DFT-r2SCAN gives Al1 Mn1 Ru2 (P4/mmm, #123) a magnetization M of 0.00 μ_B/atom. r²SCAN shifted to the HSE06 gap predicts that B3 Ga2 Li2 O9 Rb1 (P2/c, #13) has an optical absorption edge at 1 μm⁻¹ (direct transitions only) of 6.60 eV, a computed absorption threshold measured from the band-gap energy of 0.78 eV, an optical absorption edge at 10 μm⁻¹ (direct transitions only) of 7.67 eV, an α_direct at λ = 589 nm of 0.00 per μm and an ideal solar cell efficiency for a 0.5 μm thick absorber with direct absorption only of 0.0 %. r²SCAN+rVV10 predicts that an Y (0001) coating on ZnTiO3 (10−14) has an interfacial distance of 1.15 Å. DFT-HSE06 predicts that MgSc6C2O6 (Fmmm) has a computed minimum vertical gap between the valence and conduction bands of 0.91 eV. DFT-r2SCAN predicts that YbCd (Pm-3m) has a modulus of rigidity of 23.6 GPa, a modulus of elasticity of 59.9 GPa, a Poisson's coefficient ν of 0.27, a calculated density of 9.04 g/cm3, a bulk modulus of 43.7 GPa and a universal anisotropy index (5G_V/G_R + K_V/K_R − 6) of 2.1. r²SCAN with spin–orbit coupling predicts that hole-type charge carriers in Ge1 Hg1 Se1 (C2/m, #12) (remark: The undoped crystal's own electrons and holes change the coefficient by 10 μV/K or more up to 10²⁰ per cm³ at 300 K, up to 10²⁰ at 600 K and up to 10²⁰ at 900 K, and the second set's often at heavier doping and lower temperature too. Those values, of which some even have their sign reversed, hang on the overlap, and on giving electrons and holes the same relaxation time. r2SCAN can close a real gap. HSE06 gives these bands no gap) has a maximum S²σ/τ at 600 K of 2.5 ×10¹⁰ W/(m K² s) and a maximum S²σ/τ at 900 K of 4.3 ×10¹⁰ W/(m K² s). DFT-r2SCAN gives SrScSn (P4/nmm) an ε″ (interband, 3 eV) of 8.8 and an ε″ (interband, 5 eV) of 5.8. phonons at Γ and the response to a field (r²SCAN+rVV10) gives Ag1 Cs1 Te2 (C2/m, #12) a low-frequency dielectric constant used as input to AMSET of 11.6 and an effective polar optical phonon energy ħω_po of 10 meV. DFT-r2SCAN gives Sc2PbZrO6 (R3) a calculated density of 6.154 g/cm3, an average distance from each atom to its closest neighbor of 2.107 Å, a unit-cell parameter a of 5.565 Å, a cell parameter along the c axis of 14.62 Å and a mean distance between the zirconium site and the 6 closest atoms of 2.125 Å. HSE03+SOC predicts that Mo1 Ru1 Ti2 (P4/mmm, #123) has a computed band gap of 0.00 eV. DFT-HSE06 predicts that a random alloy of SrW0.1Mo0.9O4 (I41/a) has a separation between the VBM and the conduction-band edge close to wave vector (0.36, 0.54, 0) of 5.56 eV. r²SCAN+rVV10 gives Ti2SeS3 (Pm) a computed band gap of 0.00 eV. DFT-PBEsol predicts that Se4 W2 Zn1 (Fd-3m, #227) has a Poisson's ratio from the Hill-averaged bulk and shear moduli of 0.425, a longitudinal sound velocity v_l (polycrystalline) of 3.796 km/s, a polycrystalline shear wave velocity of 1.368 km/s and a Debye temperature derived from elastic moduli of 169.3 K. r²SCAN+rVV10 gives (SF3)(BF4) (Pnma) a hole effective mass along b of 4.8 m_e. DFT-r2SCAN predicts that iron at the silver position in chalcopyrite AgAlTe2 (on 1 of 8 sublattice sites) has a unit-cell parameter a of 6.335 Å, a cell parameter along the c axis of 12.13 Å, an average distance from the dopant site to its 4 nearest neighbors of 2.664 Å and a ΔV/V (per-atom volumes) of -1.011 %. HSE06 with spin–orbit coupling gives electrons in V2O3(SeO4)2 (C2/c) a S at carrier concentration 1e+18 cm⁻³ and T = 900 K of -758 μV K⁻¹, a S at carrier concentration 1e+19 cm⁻³ and T = 900 K of -560 μV K⁻¹, a S at carrier concentration 1e+20 cm⁻³ and T = 900 K of -362 μV K⁻¹ and a S at carrier concentration 1e+21 cm⁻³ and T = 900 K of -164 μV K⁻¹. r²SCAN+rVV10 gives BaInSb (Pnma) a real part ε_1 of the complex permittivity for 633 nm light of 13 and an imaginary part of the dielectric constant at a wavelength of 633 nm of 17. r²SCAN with spin–orbit coupling predicts that hole-type charge carriers in Sb2 Se3 (R-3c, #167) (remark: The undoped crystal's own electrons and holes change the coefficient by 10 μV/K or more up to 10¹⁸ per cm³ at 300 K, up to 10¹⁹ at 600 K and up to 10²⁰ at 900 K, and the second set's often at heavier doping and lower temperature too. Those values, of which some even have their sign reversed, hang on the gap, and on giving electrons and holes the same relaxation time. r2SCAN usually makes a gap too narrow. HSE06 gives these bands a gap of 0.30 eV) has a S at carrier concentration 1e+18 cm⁻³ and T = 300 K of 43 μV K⁻¹, a S at carrier concentration 1e+19 cm⁻³ and T = 300 K of 142 μV K⁻¹ and a S at carrier concentration 1e+20 cm⁻³ and T = 300 K of 39 μV K⁻¹. r²SCAN+rVV10 predicts that K1 Se3 Sn2 (P-3m1, #164) has a cell volume per atom of 27.8 Å3/atom. DFT-r2SCAN predicts that aluminum at the germanium position in full-Heusler FeCo2Ge (on 1 of 8 sublattice sites) has a density of states N(E) averaged over approximately E_F ± 0.4 eV of 0.203 states/eV per atom, a near-E_F spin polarization of 50.30 %, a net spin magnetization integrated over the cell of 47 Bohr magnetons and a maximum atom-resolved spin moment of 3.120 Bohr magnetons. DFT-r2SCAN gives Al3 Pd1 Ti12 (P4/mmm, #123) a mean Bader atomic volume of titanium of 14.3 Å3, a mean Bader atomic volume of palladium of 26.0 Å3 and a mean Bader atomic volume of aluminum of 22.2 Å3. DFT-HSE06 predicts that As1 Sc5 Se4 (Immm, #71) has a computed band gap of 0.00 eV. r²SCAN shifted to the HSE06 gap gives Rb2NaRuF6 (Fm-3m) a long-wavelength index of refraction of 1.52, an electronic dielectric constant of 2.32, an index of refraction at 589 nm of 1.53, an optical absorption edge at 1 μm⁻¹ (direct transitions only) of 4.11 eV, a computed absorption threshold measured from the band-gap energy of 1.41 eV and an optical absorption edge at 10 μm⁻¹ (direct transitions only) of 7.36 eV. CAM-B3LYP predicts that Br2 H1 In1 (P63/mmc, #194) has a computed smallest direct gap of 4.718 eV. DFT-r2SCAN predicts that Al7 Mn5 Zr1 (Cm, #8) has an average Bader charge of Zr of 1.41 e, an average Bader charge of Mn of -0.92 e and an average Bader charge of Al of 0.46 e. r²SCAN+U shifted to the HSE06 gap predicts that Fe1 O8 P2 Yb1 (C2/m, #12) has a 589 nm refractive index along an indicatrix axis inclined at 14° to b of 1.71, a refractive index at 7° from [001] at a wavelength of 589 nm of 1.76 and a n(589 nm) at 15° from the a axis of 1.80. DFT-r2SCAN gives Hf1 Ru3 Sc2 Si3 (Amm2, #38) a bulk elastic modulus of 181 GPa. r²SCAN+U gives Br8 Li2 Pb1 U1 (P-1, #2) a shortest Li–Br distance of 2.50 Å, a shortest U–Br distance of 2.75 Å and a shortest Pb–Br distance of 2.99 Å. DFT-r2SCAN gives Ca3Cu4Zn4 (I-43m) a real part ε_1 of the complex permittivity for 633 nm light of -11 and an imaginary part of the dielectric constant at a wavelength of 633 nm of 8.2. r²SCAN+U predicts that Cl6 Li1 Sn1 V1 (P-31c, #163) has a shortest V–Cl distance of 2.40 Å, a shortest Li–Cl distance of 2.54 Å and a shortest Sn–Cl distance of 2.85 Å. r²SCAN shifted to the HSE06 gap with spin–orbit coupling predicts that Bi1 Na2 S4 Y1 (P2/m, #10) has a computed absorption threshold measured from the band-gap energy of 0.19 eV, an optical absorption edge at 10 μm⁻¹ (direct transitions only) of 2.81 eV, an α_direct at λ = 589 nm of 0.00 per μm and an ideal solar cell efficiency for a 0.5 μm thick absorber with direct absorption only of 12.9 %. r²SCAN with spin–orbit coupling gives K2MgSnS4 (I-4) a valence-band spin splitting of 0.00 meV and a CB spin splitting of 0.00 meV.